Crystal	Symmetry	System	Method	Remark	Result
Nb6VSn	Pm-3, cubic	-	DFT (r2SCAN)	-	interband ε2 (3 eV) 18; interband ε2 (5 eV) 10
ScO2	C2/m	interstitial H	hybrid DFT (HSE06)	-	transition level above valence band (+1/-1) 3.46 eV; transition level below conduction band (+1/-1) 1.86 eV
Pd3NiAu2	P4/mmm, tetragonal	AFM stacking of FM (110) layers	DFT-PBEsol	-	volume 15 Å³/atom
Au5GaSn4	P1, triclinic	In at the Sn position (site 2 of 4), 1 of 12 replaced	DFT (r2SCAN)	-	lattice constant a 5.561 Å; lattice constant b 6.336 Å; lattice constant c 6.938 Å; mean distance from the doped site to its 7 nearest neighbours 3.000 Å; change in volume per atom -0.313 %
SrYF5	C2/m	-	DFT-PBEsol	-	calculated band gap 6.5 eV
Cu2ZnO3	Pmmn	at 300 K	DFT (r2SCAN)	-	median speed (heat carriers along the worst direction) 2.1 km/s; median lifetime (heat carriers along the worst direction) 45 ps
LaYbS3	Cmcm, orthorhombic	-	DFT (r2SCAN)	-	plasma frequency 0.25 eV; rms Fermi velocity 0.87 ×10⁵ m/s; resistivity times mean free path 812 ×10⁻¹⁶ Ω m²; lowest plasma frequency 0.23 eV; highest plasma frequency 0.27 eV; resistivity times mean free path along best axis 751 ×10⁻¹⁶ Ω m²
Ba2MgAs2	Cmc21, orthorhombic	Al at the Mg position, defect formation energy minimized over growth conditions	r²SCAN+rVV10 with HSE06 band edges	-	formation energy with Fermi level at valence band top (charge +1) -0.45 eV; formation energy with Fermi level at valence band top (charge 0) 0.99 eV; formation energy with Fermi level at valence band top (charge -1) 2.85 eV
Co3Si	P63/mmc, hexagonal	+3% strain along the [0001] axis, no transverse cell relaxation	DFT (r2SCAN)	-	density of states within about 0.2 eV of the Fermi level 0.943 states/eV per atom; energy relative to the unstrained cell 14.24 meV/atom; uniaxial stress, positive in tension 14.31 GPa
Pt5Cu	P4/mmm, tetragonal	-	HSEsol	-	elastic constant C33 305.0 GPa; elastic constant C44 63.22 GPa; Poisson's ratio (Hill average) 0.408; longitudinal speed of sound in a polycrystal 4.113 km/s; transverse speed of sound in a polycrystal 1.623 km/s; elastic Debye temperature 225.8 K
Ca2MgMoO6	P21/c, monoclinic	holes	r²SCAN + SOC	The holes are so heavy that they may hop rather than move in bands, which the calculation assumes	Seebeck coefficient at 900 K (doping 1e+18 per cm³) 944 μV/K; Seebeck coefficient at 900 K (doping 1e+19 per cm³) 746 μV/K; Seebeck coefficient at 900 K (doping 1e+20 per cm³) 548 μV/K; Seebeck coefficient at 900 K (doping 1e+21 per cm³) 351 μV/K
Nd3AgSiS7	P63, hexagonal	-	DFT (r2SCAN)	signs depend on the cell's orientation	piezoelectric stress coefficient (e14) 0.15 C/m²; piezoelectric stress coefficient (e15) 0.26 C/m²; piezoelectric stress coefficient (e31) 0.35 C/m²; piezoelectric stress coefficient (e33) -0.56 C/m²
KCaBe2(BO3)2F	P-31c, trigonal	-	DFT (r2SCAN)	-	bulk modulus 110 GPa
MgVO3	Cmcm, orthorhombic	-	r²SCAN+DMFT on the frontier bands at 600 K	-	instantaneous local moment along one axis by DMFT on the frontier bands 1 μB
TiBO3	C2/c, monoclinic	-	r²SCAN+U	-	mean Bader charge (Ti) 2.14 e; mean Bader charge (B) 2.42 e; mean Bader charge (O) -1.52 e
Ti6IrGa3	P21/m	-	DFT (r2SCAN)	-	mean Bader basin volume (Ti) 11.8 Å³; mean Bader basin volume (Ir) 24.9 Å³; mean Bader basin volume (Ga) 20.1 Å³
Y2SiO4(CO3)	P-1, triclinic	neutral C vacancy, C-rich growth conditions	DFT (r2SCAN)	-	defect formation energy 6.8 eV
C4H6CuN8	P21/c, monoclinic	-	r²SCAN+rVV10	-	energy above hull 222 meV/atom; cohesive energy 4.56 eV/atom; density 1.86 g/cm³
Sb4(P2Se6)3	P21/c, monoclinic	-	r²SCAN+rVV10	-	hole density of states mass 2.6 m_e; effective density of valence states at 300 K 1e+20 per cm³; distance to the next valence band 0.00 eV
Li2Ta3N5	C2/m, monoclinic	-	DFT (r2SCAN)	-	net moment 0.0 μB/atom
HfZrS6	Pm, monoclinic	-	r²SCAN+rVV10	-	gap slope with pressure -26.5 meV/GPa; calculated gap slope with log volume 1.02 eV; hydrostatic bulk modulus 38.7 GPa
IrPt3Si4 (001) surface	Pm, monoclinic	outermost layer Si, subsurface Pt and Ir	DFT (r2SCAN)	-	work function 4.6 eV
alpha-BaZrF6	-	-	DFT (r2SCAN)	-	rms displacement along one axis at 0 K (Ba) 0.041 Å; rms displacement along one axis at 0 K (Zr) 0.038 Å; rms displacement along one axis at 0 K (F) 0.065 Å
Sc7V9O24 (10-1) surface	P1, triclinic	outermost layer Sc, subsurface Sc2O5, from the bulk band edges	r²SCAN+U	-	surface ionization energy 3.6 eV
Na2Mo2O7 (011) surface	Cmce, orthorhombic	-	DFT (r2SCAN)	-	surface energy 0.5 J/m2
BaGa2SeSTe2	Ama2	-	DFT-PBEsol	-	volume 31 Å³/atom
Hf2TiNi4Si4	Immm	-	DFT (r2SCAN)	metallic, and in good metals electrons carry most of the heat	bulk over shear modulus 1.58; longitudinal sound speed 6.40 km/s; transverse sound speed 3.75 km/s; mean sound speed 4.16 km/s; Debye temperature 519 K; minimum lattice thermal conductivity 1.4 W/(m K)
CdAlBiTe	R3m, rhombohedral	-	mBEEF	-	energy of formation -0.3 eV/atom
MgP4	P21/c, monoclinic	O at the P position, 4e site (0.25, 0.21, 0.75)	hybrid DFT (HSE06)	further charges may be stable	transition level above valence band (+1/-1) 0.67 eV; transition level below conduction band (+1/-1) 0.53 eV
ScRh5In4	C2/m	neutral In vacancy, In-rich	DFT (r2SCAN)	-	defect formation energy 1.9 eV
YSc2Au4Si4	Immm, orthorhombic	-	DFT (r2SCAN)	metallic, and in good metals electrons carry most of the heat	bulk over shear modulus 2.12; longitudinal sound speed 4.78 km/s; transverse sound speed 2.57 km/s; mean sound speed 2.87 km/s; Debye temperature 327 K; minimum lattice thermal conductivity 0.81 W/(m K)
Ca2PdAlO6	P21/c, monoclinic	-	DFT (r2SCAN)	-	plasma frequency 1.61 eV; rms Fermi velocity 1.49 ×10⁵ m/s; resistivity times mean free path 30.3 ×10⁻¹⁶ Ω m²; lowest plasma frequency 1.58 eV; highest plasma frequency 1.67 eV; resistivity times mean free path along best axis 28.6 ×10⁻¹⁶ Ω m²